Calculated properties

[r2SCAN with HSE06's shift] amorphous Sb35Ge10Se33Te22 (remark: a learned potential made the glass; this method failed a lab check: Tauc gap, between like materials): computed Tauc gap energy ET = 0.935 eV
[r2SCAN with HSE06's shift] amorphous Sb59Se41 (remark: a learned potential made the glass; this method failed a lab check: Tauc gap, between like materials): computed Tauc gap energy ET = 0.526 eV
[r2SCAN with HSE06's shift] non-crystalline GeAsTeSe (atomic ratio Ge:As:Te:Se = 16:20:35:29) (remark: a learned potential made the glass; this method failed a lab check: Tauc gap, between like materials): computed Tauc gap energy ET = 0.901 eV
[r2SCAN with HSE06's shift] non-crystalline InSbTe (atomic ratio In:Sb:Te = 11:34:55) (remark: a learned potential made the glass; this method failed a lab check: Tauc gap, between like materials): computed Tauc gap energy ET = 0.674 eV
[r2SCAN with HSE06's shift] amorphous Ge49S37Se14 (remark: a learned potential made the glass; this method failed a lab check: Tauc gap, between like materials): computed Tauc gap energy ET = 0.945 eV
[r2SCAN with HSE06's shift] non-crystalline SbTeSe (atomic ratio Sb:Te:Se = 34:39:27) (remark: a learned potential made the glass; this method failed a lab check: Tauc gap, between like materials): computed Tauc gap energy ET = 0.853 eV
[r2SCAN with HSE06's shift] non-crystalline Ba–Al–Hf–O (15.9 at.% Ba, 12.6 at.% Al, 12.2 at.% Hf and 59.3 at.% O) (remark: a learned potential made the glass): computed Tauc gap energy ET = 5.34 eV, real part of the refractive index at 633 nm = 1.826
[r2SCAN with HSE06's shift] amorphous Hf58Al17Sc15Mg10 oxide (remark: a learned potential made the glass): computed Tauc gap energy ET = 5.653 eV, real part of the refractive index at 633 nm = 2.000
[r2SCAN with HSE06's shift] non-crystalline Zr–Hf–O (30.3 at.% Zr, 3 at.% Hf and 66.7 at.% O) (remark: a learned potential made the glass): computed Tauc gap energy ET = 5.072 eV, real part of the refractive index at 633 nm = 2.221
[r2SCAN with HSE06's shift] amorphous Hf66Ta34 oxide (remark: a learned potential made the glass): computed Tauc gap energy ET = 4.853 eV, real part of the refractive index at 633 nm = 2.111
[r2SCAN with HSE06's shift] amorphous Sb32Si32Te36 (remark: a learned potential made the glass; this method failed a lab check: Tauc gap, between like materials): computed Tauc gap energy ET = 0.728 eV
[r2SCAN with HSE06's shift] non-crystalline GeTeSe (atomic ratio Ge:Te:Se = 15:10:75) (remark: a learned potential made the glass; this method failed a lab check: Tauc gap, between like materials): computed Tauc gap energy ET = 1.364 eV